DFT results

Crystal  Symmetry  Method  Result
Al2SiS  I-42d  r²SCAN  cell volume V (Z = 4) 346.4 Å³
trigonal BiNaTeO6  P312  r2SCAN+rVV10  cell volume V (9 atoms) 124.3 Å³